AgCuCdSnSe$_4$ (space group I$\bar{4}$, #82)
functional: r²SCAN + spin-orbit coupling
remark: The undoped crystal's own electrons and holes change the coefficient by 10 μV/K or more up to 10¹⁹ per cm³ at 300 K, up to 10²⁰ at 600 K and up to 10²⁰ at 900 K, and the second set's often at heavier doping and lower temperature too. Those values, of which some even have their sign reversed, hang on the gap, and on giving electrons and holes the same relaxation time. r2SCAN usually makes a gap too narrow. HSE06 gives these bands a gap of 0.56 eV
undoped Seebeck coefficient (a, 300 K): -76 μV/K
undoped Seebeck coefficient (a, 600 K): -66 μV/K
undoped Seebeck coefficient (a, 900 K): -70 μV/K
undoped Seebeck coefficient (c, 300 K): -68 μV/K
undoped Seebeck coefficient (c, 600 K): -57 μV/K
undoped Seebeck coefficient (c, 900 K): -45 μV/K

Hf$_2$CrAl (space group P4/mmm, #123)
functional: DFT (r2SCAN)
mean spins with what they induce (Cr): 0.71 μB

TiTaRh$_6$ (space group P4/mmm, #123)
functional: DFT (r2SCAN)
energy of formation: -0.7 eV/atom

NaBrF$_6$ (space group C2/m, #12)
functional: r²SCAN+rVV10
energy above hull: 19 meV/atom
cohesive energy: 2.51 eV/atom
density: 3.27 g/cm³